DFT results

| Crystal | Symmetry | Functional | Result |
|---|---|---|---|
| NaVO(PO4) (sodium vanadyl phosphate) | Pnma | r²SCAN+U | nearest neighbours (P–O) 1.53 Å; nearest neighbours (V–O) 1.65 Å; nearest neighbours (Na–O) 2.24 Å |
| LaFe2C2 | I4/mmm | DFT (r2SCAN) | nearest neighbours (Fe–C) 1.93 Å; nearest neighbours (La–C) 2.98 Å |
| BiCoO(PO4) | P21/c | r²SCAN+U | nearest neighbours (P–O) 1.54 Å; nearest neighbours (Co–O) 2.02 Å; nearest neighbours (Bi–O) 2.15 Å |
| C14H18Cl2N2S2 | P21/c | r²SCAN+rVV10 | nearest neighbours (H–N) 1.06 Å; nearest neighbours (C–H) 1.08 Å; nearest neighbours (C–N) 1.34 Å; nearest neighbours (C–S) 1.81 Å; nearest neighbours (H–Cl) 1.95 Å |